Simulation summary

Hg3NCl3 [Pm] / HSE / mean distance from the Cl site to its first shell of neighbours: 2.834 Å